When As2S3 (Pnma) (temperature: 600, bands: hse06, doping: 21) is calculated with Boltzmann transport at a constant relaxation time (r²SCAN's bands fitted to HSE06's, with spin-orbit coupling), the Seebeck coefficient at 600 K and a hole concentration of 10²¹ cm⁻³ in the constant relaxation time approximation is 167 uV/K, the hole conductivity effective mass at p = 10²¹ cm⁻³ and 600 K is 2.27 m₀, the hole complexity factor at 600 K and p = 10²¹ cm⁻³ is 2.0, the maximum p-type power factor at 600 K (τ = 10 fs) is 34.6 μW/(cm K²), the (S²σ)_max for hole doping along the highest-PF axis (CRTA, τ = 10 fs, T = 600 K) is 82.1 μW/(cm K²) and the thermoelectric power factor (PF) anisotropy ratio, best/worst axis, with hole doping optimised for the best axis (T = 600 K) is 11.6.